compound & symmetry & functional & result \\
\hline
manganese aluminum oxide spinel & Fd-3m, no. 227 & r²SCAN & unit cell volume (56 atoms) 550.5 Å³ \\
CrLiBr4 & P2/m, no. 10 & r2SCAN+rVV10 & volume of the unit cell (6 atoms) 146.3 Å³ \\
Ta2Ru2C3 & P-1, no. 2 & PET-OMat-S (machine-learned potential) & unit cell volume (Z = 1) 84.13 Å³; volume per atom 12.02 Å³ \\
GaCr2 & I4/mmm, no. 139 & r²SCAN & unit cell volume (6 atoms) 81.54 Å³; volume per atom 13.59 Å³ \\
Pt2Mo & Immm, no. 71 & PBEsol & conventional cell volume 89.16 Å³; number of atoms in the cell 6 \\
europium(II,III) sulfide & I-43d, no. 220 & r2SCAN+rVV10 & volume of the conventional unit cell (28 atoms) 620.5 Å³ \\
InAsSnS & R3m, no. 160 & PET-OMat-S (machine-learned potential) & volume of the unit cell (hexagonal axes) 344.5 Å³; number of atoms in the cell 12 \\
BaO & P42/mnm & WC & unit cell volume 208.2 Å³; number of atoms in the cell 8 \\
ordered Hf0.5Zr0.5O2 & Pmmn, no. 59 & PBE & unit-cell volume (12 atoms) 137.6 Å³ \\
Ti4CoN2 & Cmcm & r2SCAN+rVV10 & conventional cell volume 325.1 Å³; number of formula units Z 4; volume per atom 11.61 Å³ \\
Zn2SbI & P-3m1, no. 164 & r2SCAN+D4 & cell volume V (Z = 2) 247.3 Å³ \\
rock-salt thulium arsenide & - & AM05 & cell volume 181.0 Å³; number of formula units Z 4 \\
Pb5Se4Te & Immm, no. 71 & PBEsol & cell volume 586.6 Å³; number of formula units Z 2 \\
In2PdHf & P4/mmm, no. 123 & r²SCAN & unit-cell volume (4 atoms) 77.49 Å³ \\
Zr3Y4O12 & P-1, no. 2 & r²SCAN & unit cell volume 500.1 Å³; number of atoms in the cell 38 \\
Ni17Gd2 & R-3m, no. 166 & r²SCAN & conventional cell volume (hexagonal axes, Z = 3) 702.2 Å³; volume per atom 12.32 Å³ \\
RuPS & P21 & r²SCAN & unit cell volume 181.3 Å³; number of atoms in the cell 12 \\
Al2B3N5 & I-4m2, no. 119 & HSE06 & unit-cell volume (20 atoms) 149.7 Å³ \\
β-tellurium trioxide & - & r2SCAN+D4 & unit cell volume (hexagonal axes, Z = 6) 272.0 Å³ \\
Pd3Pt & R-3m, no. 166 & EAM (force field) & unit cell volume (hexagonal axes, 12 atoms) 176.2 Å³ \\
anti-NiAs-type rhodium monoboride & - & vdW-DF3-opt1 & volume of the unit cell 40.37 Å³; number of atoms in the cell 4 \\
Hf3Zr3Ge2O16 & C2 & PBE & volume of the conventional unit cell 534.6 Å³; number of atoms in the cell 48; volume per atom 11.14 Å³ \\
Cu2Se3 & Fdd2, no. 43 & HSE06 & unit cell volume (Z = 8) 878.8 Å³ \\
Cd2Sn2Bi3Sb & C2 & PET-MAD-S 1.6 (machine-learned potential) & conventional cell volume (Z = 2) 597.2 Å³ \\